Crystal; Space group; System; Method; Result; measured
Ti3IrSe8; R-3m; -; r2SCAN+rVV10; "energy above hull (E_hull) 59 meV per atom; cohesive energy of the solid 4.69 eV/atom; D(EF) 0.37 per eV per atom; Sommerfeld parameter γ from the bare DOS at EF 10.4 mJ/(mol K²); calculated density 6.07 g/cm³; E_form (SOC) -1.023 eV/atom"; -
Mn3Pd2Pt3; Cmmm; -; DFT (r2SCAN); "energy above hull (E_hull) 15 meV per atom; cohesive energy of the solid 4.94 eV/atom; D(EF) 0.48 per eV per atom; Sommerfeld parameter γ from the bare DOS at EF 9.12 mJ/(mol K²); calculated density 13.49 g/cm³; E_form (SOC) -0.558 eV/atom"; -
Cu2ZnAl; P4/mmm; -; DFT (r2SCAN); "energy above hull (E_hull) 10 meV per atom; cohesive energy of the solid 3.39 eV/atom; D(EF) 0.19 per eV per atom; Sommerfeld parameter γ from the bare DOS at EF 1.80 mJ/(mol K²); calculated density 7.22 g/cm³"; -
TaCuAl; Amm2; -; DFT (r2SCAN); "energy above hull (E_hull) 36 meV per atom; cohesive energy of the solid 5.44 eV/atom; D(EF) 0.40 per eV per atom; Sommerfeld parameter γ from the bare DOS at EF 2.85 mJ/(mol K²); calculated density 10.47 g/cm³; E_form (SOC) -0.296 eV/atom"; -
KCu2Cl4; Fddd; -; r2SCAN+rVV10; "energy above hull (E_hull) 62 meV per atom; cohesive energy of the solid 3.20 eV/atom; D(EF) 0.80 per eV per atom; Sommerfeld parameter γ from the bare DOS at EF 13.16 mJ/(mol K²); calculated density 3.07 g/cm³"; -
SrLaMg2; Fm-3m; -; DFT (r2SCAN); "energy above hull (E_hull) 51 meV per atom; cohesive energy of the solid 2.35 eV/atom; D(EF) 0.91 per eV per atom; Sommerfeld parameter γ from the bare DOS at EF 8.56 mJ/(mol K²); calculated density 3.36 g/cm³"; -
alpha-tin(II) telluride (SnTe); -; -; PET-OMAD-S (machine-learned potential); "min. optical phonon freq. at Γ (imag. as negative) 30.54 cm⁻¹; mean coefficient of linear thermal expansion at T = 300 K 15.70 ×10⁻⁶ K⁻¹; overall Grueneisen parameter (T = 300 K) 1.539; heat capacity Cp at 300 K 50.28 J/(mol K); 298.15 K entropy 99.88 J/(mol K)"; "SnTe (Fm-3m): linear thermal expansion coefficient 21.3 10⁻⁶/K (298 K), standard entropy 100 J/(mol K) (298.15 K); SnTe (NaCl type, Fm-3m): heat capacity 12 cal/(mol K) (300 K)"
HfTaNi4Si4; Cmmm; -; PBEsol+DMFT; Sommerfeld constant 11.13 mJ/(mol K²); -
rutile SnO2; P42/mnm; -; r2SCAN, harmonic, at constant volume; harmonic vibrational heat capacity at 298 K calculated with r2SCAN 55.2 J/(mol K); heat capacity 52.6 J/(mol K) (tetragonal, 298 K)
K2CdSn; Cmcm; -; DFT (r2SCAN); "isochoric molar heat capacity at 50 K 62.8 J/(mol K); isochoric molar heat capacity at 100 K 86.8 J/(mol K); isochoric molar heat capacity at 200 K 96.0 J/(mol K); isochoric molar heat capacity at 298 K 98.0 J/(mol K); isochoric molar heat capacity at 600 K 99.2 J/(mol K); isochoric molar heat capacity at 1000 K 99.6 J/(mol K)"; -
BaPt2Zn9; I41/amd; -; DFT (r2SCAN); "energy above hull (E_hull) 0.0 meV per atom; cohesive energy of the solid 2.64 eV/atom; D(EF) 0.47 per eV per atom; Sommerfeld parameter γ from the bare DOS at EF 13.4 mJ/(mol K²); calculated density 9.21 g/cm³; E_form (SOC) -0.415 eV/atom"; -
MgRh3B2; P6/mmm; -; DFT (r2SCAN); "energy above hull (E_hull) 23 meV per atom; cohesive energy of the solid 5.58 eV/atom; D(EF) 0.17 per eV per atom; Sommerfeld parameter γ from the bare DOS at EF 2.46 mJ/(mol K²); calculated density 7.86 g/cm³"; -
Au4Si; C2221; -; DFT (r2SCAN); "energy above hull (E_hull) 0.0 meV per atom; cohesive energy of the solid 3.69 eV/atom; D(EF) 0.10 per eV per atom; Sommerfeld parameter γ from the bare DOS at EF 1.15 mJ/(mol K²); calculated density 14.77 g/cm³; E_form (SOC) -0.023 eV/atom"; -
MgZr3PdPt2In2; Amm2; -; DFT (r2SCAN); "energy above hull (E_hull) 21 meV per atom; cohesive energy of the solid 5.16 eV/atom; D(EF) 0.42 per eV per atom; Sommerfeld parameter γ from the bare DOS at EF 8.82 mJ/(mol K²); calculated density 9.80 g/cm³; E_form (SOC) -0.827 eV/atom"; -
Pd6As; P4/mmm; -; r2SCAN, quasi-harmonic to first order, at constant pressure, with the electrons' part, if any; CP (r²SCAN, T = 300 K) 174.3 J/(mol K); -
CaCu6Zn6; Immm; -; DFT (r2SCAN); "energy above hull (E_hull) 12 meV per atom; cohesive energy of the solid 2.79 eV/atom; D(EF) 0.30 per eV per atom; Sommerfeld parameter γ from the bare DOS at EF 9.2 mJ/(mol K²); calculated density 7.43 g/cm³"; -
Cu2Nb8O21; C2/m; -; DFT (r2SCAN); "vibrational entropy at 50 K 34 J/(mol K); vibrational entropy at 100 K 133 J/(mol K); vibrational entropy at 200 K 363 J/(mol K); vibrational entropy at 298 K 570 J/(mol K); vibrational entropy at 600 K 1026 J/(mol K); vibrational entropy at 1000 K 1401 J/(mol K)"; -
PuSbTe; P4/nmm; -; r2SCAN+rVV10; "energy above hull (E_hull) 0.0 meV per atom; cohesive energy of the solid 4.14 eV/atom; D(EF) 0.17 per eV per atom; Sommerfeld parameter γ from the bare DOS at EF 1.20 mJ/(mol K²); calculated density 9.52 g/cm³; E_form (SOC) -1.115 eV/atom"; -
CaTi5O11; Pnma; -; r2SCAN, harmonic; "vibrational entropy S_vib at 298 K (r2SCAN) 294 J/(mol K); max. phonon frequency at q = 0 (r2SCAN, without NAC) 917 cm⁻¹; r²SCAN minimum phonon frequency (negative if imaginary, otherwise set to 0) 0 cm⁻¹; lowest zone-centre optical mode frequency calculated with r2SCAN (negative if imaginary) 66 cm⁻¹; phonon DOS centroid (r2SCAN) 383 cm⁻¹; r2SCAN-calculated energy of zero-point motion 71.2 meV per atom"; -
NiSe5; Cmmm; -; r2SCAN+rVV10; "energy above hull (E_hull) 111 meV per atom; cohesive energy of the solid 3.13 eV/atom; D(EF) 0.20 per eV per atom; Sommerfeld parameter γ from the bare DOS at EF 2.82 mJ/(mol K²); calculated density 5.89 g/cm³"; -
SrLaAuIn; F-43m; -; DFT (r2SCAN); "energy above hull (E_hull) 93 meV per atom; cohesive energy of the solid 3.53 eV/atom; D(EF) 0.77 per eV per atom; Sommerfeld parameter γ from the bare DOS at EF 7.28 mJ/(mol K²); calculated density 7.55 g/cm³; E_form (SOC) -0.648 eV/atom"; -
Zr2Pd3Cu4; C2/m; -; DFT (r2SCAN); "energy above hull (E_hull) 102 meV per atom; cohesive energy of the solid 4.75 eV/atom; D(EF) 0.38 per eV per atom; Sommerfeld parameter γ from the bare DOS at EF 8.10 mJ/(mol K²); calculated density 9.39 g/cm³"; -
Mg6Rh2Ir; P-3m1; -; DFT (r2SCAN); "energy above hull (E_hull) 63 meV per atom; cohesive energy of the solid 3.49 eV/atom; D(EF) 0.32 per eV per atom; Sommerfeld parameter γ from the bare DOS at EF 6.84 mJ/(mol K²); calculated density 6.08 g/cm³; E_form (SOC) -0.335 eV/atom"; -
Sc2IrIn; P4/mmm; -; DFT (r2SCAN); "energy above hull (E_hull) 9 meV per atom; cohesive energy of the solid 5.23 eV/atom; D(EF) 0.51 per eV per atom; Sommerfeld parameter γ from the bare DOS at EF 4.80 mJ/(mol K²); calculated density 8.42 g/cm³; E_form (SOC) -0.827 eV/atom"; -
GdNi2SiH; Cmcm; -; DFT (r2SCAN); "energy above hull (E_hull) 0.0 meV per atom; cohesive energy of the solid 4.77 eV/atom; D(EF) 0.31 per eV per atom; Sommerfeld parameter γ from the bare DOS at EF 3.70 mJ/(mol K²); calculated density 7.96 g/cm³"; -
SrCu2OSe; Cmcm; -; DFT (r2SCAN); "energy above hull (E_hull) 92 meV per atom; cohesive energy of the solid 4.23 eV/atom; D(EF) 0.004 per eV per atom; Sommerfeld parameter γ from the bare DOS at EF 0.05 mJ/(mol K²); calculated density 6.42 g/cm³"; -
LaFeIn2; Cmcm; -; DFT (r2SCAN); "energy above hull (E_hull) 241 meV per atom; cohesive energy of the solid 3.61 eV/atom; D(EF) 0.48 per eV per atom; Sommerfeld parameter γ from the bare DOS at EF 4.56 mJ/(mol K²); calculated density 7.33 g/cm³"; -
Mo3GeSi5; I4mm; (110) plane strained biaxially by +1%; PBEsol+DMFT; Sommerfeld constant 1.917 mJ/(mol K²); -
Ag3NbSe2S2; Cmm2; -; r2SCAN+rVV10; "isochoric molar heat capacity at 50 K 74.4 J/(mol K); isochoric molar heat capacity at 100 K 128.0 J/(mol K); isochoric molar heat capacity at 200 K 172.8 J/(mol K); isochoric molar heat capacity at 298 K 186.4 J/(mol K); isochoric molar heat capacity at 600 K 196.0 J/(mol K); isochoric molar heat capacity at 1000 K 198.4 J/(mol K)"; -
WGe3O8; Immm; -; DFT (PBEsol); "mean coefficient of linear thermal expansion at T = 300 K 7.992 ×10⁻⁶ K⁻¹; overall Grueneisen parameter (T = 300 K) 1.510; heat capacity Cp at 300 K 227.5 J/(mol K); 298.15 K entropy 198.4 J/(mol K)"; -
Zr2IrRu3; R-3m; -; PBEsol+DMFT; Sommerfeld constant 24.576 mJ/(mol K²); -
Mo2Sn3Te10; C2/m; -; PBEsol+DMFT; Sommerfeld constant 25.76 mJ/(mol K²); -